Simulation summary

With r²SCAN, we obtain for VCoRh [Cm] a magnetic moment of 0.20 μB per atom.

With HISS, we obtain for LuFeNO [P4/mmm] (uudd state) a magnetic moment of 0.00 μB per atom.

With r²SCAN, we obtain for La2MnN4 [Pnma] a magnetic moment of 0.14 μB per atom.

Calculations on NbAg2Cu [P4/mmm] with PBEsol yield a magnetic moment of 0.30 μB per atom.

With r2SCAN0, we obtain for GdScS3 [Pnma] (remark: in its own antiferromagnetic order) a magnetic moment of 0.00 μB per atom.

Calculations on Rb2MnGeI6 [P1] with r2SCAN+U+rVV10 yield a magnetic moment of 0.00 μB per atom.

Calculations on ScInO3 [R3c] with r²SCAN yield a magnetic moment of 0.00 μB per atom.

With rVV10, we obtain for VWMoSe6 [P3m1] (on the lattice of NbWMoSe6) a magnetic moment of 0.10 μB per atom.

With r2SCAN+U, we obtain for BeCoSi2O6 [Ibam] a magnetic moment of 0.00 μB per atom.

Calculations on MgZnNiMnTi4O12 [P1] with r2SCAN+U yield a magnetic moment of 0.00 μB per atom.

Calculations on Li4GeRuO6 [C2] with r²SCAN yield a magnetic moment of 0.17 μB per atom.

With HSE06, we obtain for FeZnTi2O6 [R3] a magnetic moment of 0.40 μB per atom.

With r²SCAN, we obtain for Y2Si [I4/mmm] (remark: the magnetic order is undecided) a magnetic moment of 0.03 μB per atom.

With r²SCAN, we obtain for Zn(BF4)F [C2/c] a magnetic moment of 0.00 μB per atom.

Calculations on Ni3RuRh3 [P63/m] with r²SCAN yield a magnetic moment of 0.45 μB per atom.

With PBEsol, we obtain for Gd6TeO12 [R-3] a magnetic moment of 2.21 μB per atom.